{"formula": "α-H2O4U", "case": "at 300 K", "xc": "r2SCAN+rVV10", "cubic forces at classical thermal displacements percent of harmonic": 17, "four phonon percent of heat carrying phonons scattering": 8}
{"formula": "monoclinic CaLaO6SbSr", "sg": "Pc", "case": "at 300 K", "xc": "r2SCAN", "cubic forces at classical thermal displacements percent of harmonic": 15, "four phonon percent of heat carrying phonons scattering": 10, "tunnelling percent of conductivity": 11}